Computed values

platinum digermanide in Fm-3m, no. 225 | r2SCAN with the RPA's correction | mean energy of a set of vacancies with the RPA's correction 0.68 eV